compound & symmetry & method & result \\
\hline
Cs2 Pt1 Te2 & Immm & r2SCAN meta-GGA & net magnetic moment 0.00 μB per formula unit \\
Ag1 O4 Sr2 Tl1 & Cmmm & r2SCAN meta-GGA & magnetic moment 0.00 μB per formula unit \\